Computed values

When TaMo3 (P4/mmm) is calculated with DFT-PBE, the heat of formation is -0.1 eV atom⁻¹.

We ran DFT (r2SCAN) on hexagonal BaMg₉Ge₂ (P6/mmm) and found that its heat of formation is -0.1 eV atom⁻¹.

When tetragonal TiGa₂ (I4/mmm) is calculated with DFT (r2SCAN), the heat of formation is -0.2 eV atom⁻¹.

We ran DFT-PBEsol on Cu3Rh (Pm-3m) and found that its heat of formation is 0.1 eV atom⁻¹.

When triclinic RaLaCoMnO₆ (P-1) is calculated with r2SCAN+U, the heat of formation is -2.5 eV atom⁻¹.

We ran optB86b-vdW on tetragonal CaGaN (P4/nmm) and found that its heat of formation is -0.9 eV atom⁻¹.

When monoclinic HgCoF₈ (C2/m) is calculated with r2SCAN+U, the heat of formation is -1.3 eV atom⁻¹.

When weberite-type La₃TaO₇ (Cmcm) is calculated with r2SCANh, the heat of formation is -3.7 eV atom⁻¹.